Na$_{4}$Li$_{3}$Ba$_{8}$AgTe$_{8}$F$_{8}$ (space group P$\bar{4}$2m); r2SCAN+rVV10; shear modulus 21 GPa; Young's modulus 54 GPa
Nb$_{4}$Au (space group C2/m); PBEsol; density of states within about 0.2 eV of the Fermi level 0.907 states/eV per atom; shear modulus (Hill average) 57.24 GPa; Young's modulus (Hill average) 155.8 GPa; Poisson's ratio (Hill average) 0.361; longitudinal speed of sound in a polycrystal 4.912 km/s; transverse speed of sound in a polycrystal 2.291 km/s
ScSi/Si (111) contact, with Hf segregated at the interface; r2SCAN; interface energy 0.58 J/m²
ThNi$_{2}$Sn$_{2}$ (space group P4/nmm); r2SCAN; nearest neighbours (Ni–Sn) 2.49 Å; nearest neighbours (Th–Ni) 3.22 Å
Ru4ZnSi3 (space group P4/mmm); r2SCAN; colour CIELAB (L*) 66; colour CIELAB (a*) -4; colour CIELAB (b*) -9; colour CIELAB (C*) 10
CuFeRh4Se8 (space group F-43m); r2SCAN (remark: With all its spins parallel, the crystal lies 88 meV per spin above this order in r2SCAN, which is far more than in the model. So its spins don't follow the model, and none of these values can be relied on); Neel temperature 93 K; mean field temperature 128 K; Curie Weiss temperature -209 K; magnon bandwidth 20 meV
Sc2(CN2)3 (space group R-3c), at 300 K; r2SCAN; isochoric heat capacity 1.96 MJ/(m³ K)
Mg$_{3}$V$_{2}$O$_{8}$ (space group R$\bar{3}$m); r2SCAN with HSE06 band edges (remark: only lower bounds); p type limit above valence band 2.46 eV; n type limit below conduction band 0.54 eV
Mg$_{3}$BN$_{3}$ (space group P6$_{3}$/mmc), substitutional lutetium on the magnesium site (LuMg) (4-fold site), 1 in 24; PBE0 (remark: doubtful); net spin moment of the cell 0.000 μB; largest spin moment on one atom 0.000 μB
1L-GeSe in contact with Cu (111); r2SCAN+rVV10; unrelaxed work of separation 1.19 J/m²; spacing 2.44 Å; work function of the contact 5.00 eV; change of vacuum level on adding the sheet -0.494 eV
KNaCdO$_{2}$ (space group C2/m), on the lattice of RbNaCdO2; PBEsol; lowest optical phonon at the zone centre (negative if imaginary) 46.47 cm⁻¹
Sr2Pd3Sn4Ge (space group P-4m2); r2SCAN; volume 23.8 Å³/atom
ZrTiMnIr (space group F$\bar{4}$3m); r2SCAN; plasma frequency 2.96 eV; rms Fermi velocity 4.90 ×10⁵ m/s; resistivity times mean free path 29.9 ×10⁻¹⁶ Ω m²
As$_{3}$PS$_{6}$ (space group P2$_{1}$); rVV10; volume 23.8 Å³/atom
Ga$_{5}$PAs$_{4}$ (space group I$\bar{4}$m2), -0.8% biaxial strain in the (001) plane; GFN1-xTB (tight binding); volume 23.5 Å³/atom
C19H18O3 (space group Cc); r2SCAN+rVV10; energy above hull 199 meV/atom; cohesive energy 5.06 eV/atom; density 1.37 g/cm³
LiSrAl$_{3}$N$_{4}$ (space group P$\bar{1}$); rVV10; lattice constant a 5.897 Å; lattice constant b 7.543 Å; lattice constant c 10.009 Å; cell angle α 83.73 degrees; cell angle β 76.88 degrees; cell angle γ 79.62 degrees
GeInSbSe (space group P3m1); HSE06+D3(BJ); calculated smallest direct gap 0.440 eV; hole mass (harmonic mean over directions) 0.146 m_e
BeGaAlSe$_{4}$ (space group I$\bar{4}$); r2SCAN; quadrupole coupling size (Ga) 0.432 MHz; highest NQR line (Ga) 0.216 MHz; field gradient Vzz (Al) -0.053 ×10²¹ V/m²; field gradient's asymmetry (Al) 0.00; quadrupole coupling size (Al) 0.186 MHz; highest NQR line (Al) 0.056 MHz
LaGdO2 (space group R-3m), (10-14) surface; the study of adsorption in HSE06+D4 (starting from r2SCAN's structures); adsorption energy of CO by HSE06+D4 -1.19 eV
BaZnCo$_{2}$F$_{8}$ (space group P$\bar{1}$); HSE06; calculated least direct gap 4.70 eV
MgZn$_{4}$Te$_{2}$Se$_{3}$ (space group P1); PBEsol; energy of formation -0.64 eV/atom
InP, substitutional tellurium on the phosphorus site (TeP); HSE06 (remark: further charges may be stable); transition level below conduction band (+1/0) 0.00 eV; vs expt.: InP (F-43m): defect level below the conduction band 7 meV, or 0.007 eV (for Te, donor)
Na2Co5O10 (space group P-1); r2SCAN+U+rVV10; calculated band gap 1.51 eV